At the DFT (r2SCAN) level, Bi2In13Se21 (#148) shows a conventional cell volume (hexagonal axes, Z = 3) of 3258 Å³ and a volume per atom of 30.17 Å³.
According to r2SCAN+rVV10, TlAlF6 (#148) has a unit cell volume (hexagonal axes, 24 atoms) of 294.0 Å³.
According to DFT (PBE), NpSb (neptunium monoantimonide) (#225) has a unit-cell volume (Z = 4) of 244.6 Å³ and a volume per atom of 30.58 Å³.
According to DFT (r2SCAN), HfTiCN (#160) has a unit cell volume (hexagonal axes) of 131.6 Å³ and a number of atoms in the cell of 12.
According to DFT (r2SCAN), Al12Co2Ni (C2/m) has a unit-cell volume (30 atoms) of 440.1 Å³.
According to DFT (r2SCAN), monoclinic scandium oxide fluoride (#14) has a unit-cell volume of 138.4 Å³, a number of formula units Z of 4 and a volume per atom of 11.53 Å³.
At the DFT (r2SCAN) level, HfW4C5 (P63/mmc) shows a conventional cell volume (Z = 2) of 217.6 Å³ and a volume per atom of 10.88 Å³.
According to DFT (r2SCAN), BaAu3Si (#160) has a conventional cell volume (hexagonal axes, Z = 3) of 350.0 Å³.
According to DFT (PBEsol), TaMo3 (#225) has a volume of the unit cell of 253.2 Å³ and a number of atoms in the cell of 16.
At the DFT (PBEsol) level, CuIrS2 (#12) shows a unit cell volume (16 atoms) of 261.4 Å³.
According to DFT (r2SCAN), Ag3GaSiO5 (#143) has a cell volume V of 195.0 Å³ and a number of formula units Z of 1.
According to r2SCAN+U, MnPaF6 (Fm-3m) has a unit cell volume (32 atoms) of 641.6 Å³.
According to DFT-LDA, C16H6Cl2N4 (#14) has a volume of the conventional unit cell of 574.0 Å³, a number of atoms in the cell of 56 and a volume per atom of 10.25 Å³.
At the r2SCAN+U level, ZnCrMoO4 (#74) shows a unit cell volume (28 atoms) of 312.2 Å³.
At the hybrid DFT (HSE06) level, K4MgCr2F11 (#15) shows a unit cell volume (Z = 4) of 1095 Å³ and a volume per atom of 15.21 Å³.
At the GAM level, Zr3Ni4Bi2Sb2 (#121) shows a unit-cell volume (Z = 2) of 473.0 Å³ and a volume per atom of 21.50 Å³.
According to r2SCANh, Pb2(SeO3)(SeO4) (#11) has a unit cell volume (Z = 2) of 345.0 Å³ and a volume per atom of 15.68 Å³.
At the r2SCAN+D3(BJ) level, Zr4S5Se3 (#6) shows a cell volume of 286.7 Å³ and a number of formula units Z of 1.
According to hybrid DFT (HSE06), Sc6Cu2ZnAg3 (#107) has a cell volume V (24 atoms) of 457.8 Å³ and a volume per atom of 19.07 Å³.
At the DFT (PBE) level, Li2IrWO6 (#148) shows a conventional cell volume (hexagonal axes) of 311.0 Å³ and a number of formula units Z of 3.
According to optB88-vdW, AgTlSnClF5 (#1) has a volume of the unit cell (9 atoms) of 179.2 Å³.
According to DFT (PBEsol), Co2AgCu2In (#156) has a unit cell volume (6 atoms) of 79.94 Å³ and a volume per atom of 13.32 Å³.
According to DFT (r2SCAN), Hf3ZrC2Sb2 (#156) has a unit cell volume of 140.1 Å³ and a number of formula units Z of 1.
At the r2SCAN+D3(BJ) level, ZrTiS4 (#10) shows a unit cell volume (6 atoms) of 125.1 Å³.
According to DFT (PBE), TiIrSi2 (#26) has a unit cell volume (8 atoms) of 115.0 Å³ and a volume per atom of 14.37 Å³.
According to r2SCAN+U, Ba2UPuO6 (#87) has a volume of the unit cell of 343.6 Å³ and a number of atoms in the cell of 20.
At the DFT (r2SCAN) level, LuIrIn (#189) shows a cell volume (Z = 3) of 183.2 Å³.
At the r2SCAN+rVV10 level, LiDyW2O8 (P2/c) shows a volume of the conventional unit cell of 285.6 Å³ and a number of atoms in the cell of 24.
At the hybrid DFT (HSE06) level, LaYBi2 (C2/m) shows a unit-cell volume (8 atoms) of 270.9 Å³.
At the r2SCAN+rVV10 level, Ba6MgZnSe8 (#155) shows a unit cell volume (hexagonal axes) of 1561 Å³ and a number of atoms in the cell of 48.
According to MACE-MPA-0 (machine-learned potential), Sn4HfZr3S12 (#6) has a volume of the conventional unit cell of 499.0 Å³ and a number of formula units Z of 1.
At the DFT (r2SCAN) level, MgIr4Al3 (#139) shows a unit cell volume (16 atoms) of 217.8 Å³.